compound, space group, method, result
tetrafluorosilane, I4̄3m, r²SCAN+rVV10, cell volume V (Z = 2) 144.1 Å³
WTiO4, Pmma, DFT (PBEsol), conventional cell volume 134.9 Å³; number of atoms in the cell 12
Al₂La₃Mg, P4/mmm, PET-MAD-S 1.6 (machine-learned potential), unit cell volume 174.6 Å³; number of atoms in the cell 6
Pt₃S₂Se₄, P3̄m1, rVV10, cell volume V 187.7 Å³; number of atoms in the cell 9